Ta2Rh2GaAl (Amm2) was studied in BEEF-vdW, where its unit cell volume equals 186.4 Å³ and its number of formula units Z equals 2. Within GGA-PBEsol, CdHg2Te3 (Cm) is found to have a unit cell volume of 823.3 Å³ and a number of formula units Z of 4. shandite-type Ni3Sn2S2 (R-3m) was studied in r²SCAN, where its unit cell volume (hexagonal axes) equals 342.1 Å³ and its number of formula units Z equals 3. Within HSE, Cd2Al2SiGeO8F2 (C2) is found to have a unit cell volume of 351.3 Å³ and a number of atoms in the cell of 32. Within MACE-MPA-0 (machine-learned potential), TaSiC2 (P3m1) is found to have a unit cell volume (Z = 2) of 98.21 Å³ and a volume per atom of 12.28 Å³. Rb3KZn2F9 (P-3m1) was studied in r²SCAN, where its unit cell volume equals 237.6 Å³ and its number of formula units Z equals 1. Within r2SCAN+U, BaSrMnWO6 (F-43m) is found to have a unit cell volume (Z = 4) of 539.6 Å³. MgCdZnS3 (P63mc) was studied in r²SCAN, where its unit cell volume equals 269.9 Å³ and its number of atoms in the cell equals 12.